First-principles data

| Compound | Space group | Method | Result |
|---|---|---|---|
| Ta2VIr | P42/mmc | DFT-r2SCAN | states at Fermi level with spin-orbit coupling 0.44 per eV per atom; cohesive energy with spin-orbit coupling 7.00 eV/atom |
| HfZrMnCu | F-43m | DFT-r2SCAN | states at Fermi level with spin-orbit coupling 0.68 per eV per atom; cohesive energy with spin-orbit coupling 4.70 eV/atom |
| lanthanum cadmium tin hydride (LaCdSnH) | P4/nmm | DFT-r2SCAN | states at Fermi level with spin-orbit coupling 0.07 per eV per atom |
| Mg-Au-In-Sn compound Mg2Au4InSn | R-3m | DFT-r2SCAN | states at Fermi level with spin-orbit coupling 0.27 per eV per atom |
| Ca-Pd-Bi compound Ca5Pd2Bi | I4/mcm | DFT-r2SCAN | states at Fermi level with spin-orbit coupling 0.53 per eV per atom |
| V2WTe6 | C2/m | r²SCAN+rVV10 | states at Fermi level with spin-orbit coupling 0.17 per eV per atom |
| BaSrAu2 | Amm2 | DFT-r2SCAN | states at Fermi level with spin-orbit coupling 0.67 per eV per atom |
| barium iridium germanide (BaIrGe2) | Cmcm | DFT-r2SCAN | states at Fermi level with spin-orbit coupling 0.52 per eV per atom |
| Co-Ni-Pt compound Co2Ni5Pt2 | C2/m | DFT-r2SCAN | states at Fermi level with spin-orbit coupling 0.95 per eV per atom; cohesive energy with spin-orbit coupling 4.76 eV/atom |
| Mg-Zr-Ir compound MgZrIr2 | P4/mmm | DFT-r2SCAN | states at Fermi level with spin-orbit coupling 0.17 per eV per atom; cohesive energy with spin-orbit coupling 5.80 eV/atom |
| Y-Ir-Sn compound Y2IrSn6 | Cmmm | DFT-r2SCAN | states at Fermi level with spin-orbit coupling 0.39 per eV per atom |
| calcium bismuth chromium oxide (CaBiCr2O8) | F222 | r²SCAN+U | states at Fermi level with spin-orbit coupling 0.12 per eV per atom |
| rhodium iridium copper germanide (RhIrCuGe) | F-43m | DFT-r2SCAN | states at Fermi level with spin-orbit coupling 0.33 per eV per atom |
| SrIr2Sb2 | C2/m | DFT-r2SCAN | states at Fermi level with spin-orbit coupling 0.35 per eV per atom |
| Sr-Mg-Au compound Sr2MgAu2 | Immm | DFT-r2SCAN | states at Fermi level with spin-orbit coupling 0.44 per eV per atom |
| thallium gallium telluride (Tl2Ga2Te3) | C2/m | r²SCAN+rVV10 | states at Fermi level with spin-orbit coupling 0.02 per eV per atom |
| Ca-Ni-Sn compound CaNiSn4 | Cmcm | DFT-r2SCAN | states at Fermi level with spin-orbit coupling 0.41 per eV per atom |
| V-W-Al compound V5W2Al | I4/mmm | DFT-r2SCAN | states at Fermi level with spin-orbit coupling 0.66 per eV per atom; cohesive energy with spin-orbit coupling 5.38 eV/atom |
| iron tin nitride (Fe7SnN2) | P4/mmm | DFT-r2SCAN | states at Fermi level with spin-orbit coupling 0.46 per eV per atom |
| Hf2VPt9 | P4/mmm | DFT-r2SCAN | states at Fermi level with spin-orbit coupling 0.37 per eV per atom; cohesive energy with spin-orbit coupling 6.16 eV/atom |
| MgHfIrPd | F-43m | DFT-r2SCAN | states at Fermi level with spin-orbit coupling 0.47 per eV per atom |
| Pd2SnS3 | P-3m1 | DFT-r2SCAN | states at Fermi level with spin-orbit coupling 0.45 per eV per atom |
| MnSbS3 | Pnma | r²SCAN+rVV10 | states at Fermi level with spin-orbit coupling 0.09 per eV per atom |
| Y-Au-Zn compound YAu2Zn9 | I4_1/amd | DFT-r2SCAN | states at Fermi level with spin-orbit coupling 0.23 per eV per atom |
| Th3P4-type U3As4 | I-43d | DFT-r2SCAN | states at Fermi level with spin-orbit coupling 0.60 per eV per atom |
| Pd-Au-Sn compound Pd8AuSn6 | R-3 | DFT-r2SCAN | states at Fermi level with spin-orbit coupling 0.38 per eV per atom |
| calcium platinum silicide (Ca2Pt6Si3) | P-62m | DFT-r2SCAN | states at Fermi level with spin-orbit coupling 0.34 per eV per atom; cohesive energy with spin-orbit coupling 5.36 eV/atom |
| barium zinc tin telluride (Ba2ZnSnTe5) | Cmc2_1 | r²SCAN+rVV10 | states at Fermi level with spin-orbit coupling 0.18 per eV per atom |
| Y-Sn compound YSn | Cmcm | DFT-r2SCAN | states at Fermi level with spin-orbit coupling 0.53 per eV per atom |
| La4SbSe3 | Cmmm | r²SCAN+rVV10 | states at Fermi level with spin-orbit coupling 0.49 per eV per atom |
| HfZrCSb | P63mc | DFT-r2SCAN | states at Fermi level with spin-orbit coupling 0.46 per eV per atom |
| CaAgAuGa2 | Imm2 | DFT-r2SCAN | states at Fermi level with spin-orbit coupling 0.47 per eV per atom |